tetragonal KAu$_{2}$P (I$\bar{4}$2d, no. 122), (001)-plane biaxial strain: -1.5% by DFT-r2SCAN -> theoretical band gap 0.96 eV